Calculated properties

Formula  Space group  Functional  Result
SrTaNO₂  I4cm, No. 108  TPSS  cell volume (Z = 4) 266.4 Å³
In₂MnF₄  I4/mmm, No. 139  r2SCAN+rVV10  unit cell volume (Z = 2) 236.4 Å³; volume per atom 16.89 Å³
Ba2Mo2CO5  P4/mmm  PBEsol  unit cell volume 131.4 Å³; number of formula units Z 1
elpasolite Cs₂NaInBr₆  -  LDA  unit-cell volume (40 atoms) 1286 Å³